Calculated properties

At the rev-vdW-DF2 level, hexagonal boron nitride (under uniaxial strain of -3.6% in the [1$\bar{1}$00] direction) shows a ΔE vs. the undeformed cell of 31.79 meV/atom and a uniaxial stress (tension positive) of -31.86 GPa.
According to DFT (PBEsol), Ge$_{2}$N$_{2}$O (space group Cmc2$_{1}$) (uniaxial strain ∥ [010]: +2%, transverse dimensions constant) has a ΔE vs. the undeformed cell of 2.620 meV/atom and a uniaxial stress (tension positive) of 3.183 GPa.
At the DFT (PBEsol) level, zinc-blende ZnS (under uniaxial strain of +1% in the [110] direction) shows a ΔE vs. the undeformed cell of 0.500 meV/atom and a uniaxial stress (tension positive) of 0.944 GPa.
At the r²SCAN-L level, delafossite ScCuO$_{2}$ (space group R$\bar{3}$m) ((0001)-plane biaxial strain: +4.5%, cell clamped out of plane) shows a ΔE vs. the undeformed cell of 39.71 meV/atom and a half-trace of the in-plane stress tensor (compression negative) of 10.76 GPa.
According to PET-MAD-S 1.6 (machine-learned potential), TiMo$_{3}$N$_{4}$ (space group P2/m) ((001) biaxial strain, ε = +3%) has a ΔE vs. the undeformed cell of 22.90 meV/atom and a half-trace of the in-plane stress tensor (compression negative) of 11.89 GPa.
According to DFT (PBEsol), CdHg$_{4}$SeTe$_{4}$ (space group Imm2) ((001) biaxial strain, ε = -3%) has a ΔE vs. the undeformed cell of 7.757 meV/atom and a half-trace of the in-plane stress tensor (compression negative) of -1.272 GPa.
At the CHGNet 0.3.0 (machine-learned potential) level, an atomically thin sheet of HfZrS$_{2}$Te$_{2}$ (ε$_{yy}$ = +1.5%, other strain components zero, y in-plane and ⊥ shortest lattice vector) shows a ΔE vs. the undeformed cell of 0.607 meV/atom and a uniaxial stress (tension positive) of 0.312 N/m.
According to PET-OMat-S (machine-learned potential), CeIr3 (space group R-3m) (+0.8% uniaxial strain along [11-20]) has a ΔE vs. the undeformed cell of 0.398 meV/atom and a uniaxial stress (tension positive) of 1.102 GPa.
At the PET-OMat-S (machine-learned potential) level, UCuP2 (space group I4/mmm) (+3% biaxial strain in the (001) plane) shows a ΔE vs. the undeformed cell of 16.51 meV/atom and a half-trace of the in-plane stress tensor (compression negative) of 4.858 GPa.
According to PET-OMat-S (machine-learned potential), delafossite copper aluminum dioxide (space group R$\bar{3}$m) (under uniaxial strain of +1.6% in the [11$\bar{2}$0] direction) has a ΔE vs. the undeformed cell of 1.953 meV/atom and a uniaxial stress (tension positive) of 3.786 GPa.
According to r²SCAN+D3(BJ), TiBr$_{2}$Cl (space group Amm2) ((100) biaxial strain, ε = -0.5%) has a ΔE vs. the undeformed cell of 0.310 meV/atom and a half-trace of the in-plane stress tensor (compression negative) of -0.166 GPa.
At the PET-OMAD-S (machine-learned potential) level, Cu$_{2}$CdSnS$_{2}$Se$_{2}$ (space group C2) ((001) biaxial strain, ε = +0.75%) shows a ΔE vs. the undeformed cell of 0.655 meV/atom and a half-trace of the in-plane stress tensor (compression negative) of 0.603 GPa.
At the SevenNet-l3i5 (machine-learned potential) level, WP2 (space group C2/m) (+1.12% shear strain between [010] and [100]) shows a ΔE vs. the undeformed cell of 0.335 meV/atom and a shearing stress of 0.628 GPa.
According to MACE-MPA-0 (machine-learned potential), Sn3GeTe4 (space group P2/c) (+1.5% uniaxial strain along [001]) has a ΔE vs. the undeformed cell of 0.807 meV/atom and a uniaxial stress (tension positive) of 0.564 GPa.
According to DFT (PBEsol), sodium bismuth disulfide (space group I4$_{1}$/amd) (under uniaxial strain of -0.5% in the [110] direction) has a ΔE vs. the undeformed cell of 0.139 meV/atom and a uniaxial stress (tension positive) of -0.362 GPa.
At the CHGNet 0.3.0 (machine-learned potential) level, GaAl$_{3}$As$_{4}$ (space group R3m) ((0001) biaxial strain, ε = -2%) shows a ΔE vs. the undeformed cell of 3.071 meV/atom and a half-trace of the in-plane stress tensor (compression negative) of -0.859 GPa.